DFT results

We ran r2SCAN+rVV10 on C6H8MnO4 (C2/c) and found that its me* (7° from c*) is 4.2 m0, its conduction-band effective mass at 7° from the a axis is 8.2 m0 and its electron mass parallel to the b-axis is 9.5 m0. When FrLaNb2O7 (P4/mmm) is calculated with DFT (r2SCAN), the effective mass of conduction electrons within the a–b plane is 0.38 m0. We ran r2SCAN+rVV10 on (H3O)Br·2H2O (P1) and found that its me* (5° from c*) is 0.41 m0, its me* at 6° from b is 0.44 m0 and its CB effective mass me* at 5° from the a* direction is 0.45 m0. We ran DFT (r2SCAN) on β-Zn3(PO4)2 (P2_1/c, No. 14) and found that its electron mass parallel to the b-axis is 0.41 m0, its conduction-band effective mass at 15° from [101] is 0.43 m0 and its conduction-band effective mass at 12° from [10−1] is 0.45 m0. When CsCu2ICl2 (P21/m) is calculated with r2SCAN+rVV10, the conduction-band effective mass at 13° from [10−1] is 0.38 m0, the electron mass parallel to the b-axis is 0.44 m0 and the conduction-band effective mass at 5° from [101] is 0.48 m0. When Tl2FeP2O6 (C2/m, No. 12) is calculated with r2SCAN+U, the conduction-band effective mass at 3° from the a axis is 2.1 m0, the electron mass parallel to the b-axis is 3.8 m0 and the me* (3° from c*) is 5.8 m0. When Na3La5Cl18 (P-6) is calculated with r2SCAN+rVV10, the effective mass of conduction electrons within the a–b plane is 39 m0. We ran r2SCAN+rVV10 on HfS2I2 (C2/m, No. 12) and found that its electron mass parallel to the b-axis is 1.3 m0, its conduction-band effective mass at 2° from [101] is 1.6 m0 and its conduction-band effective mass at 3° from [10−1] is 5.6 m0.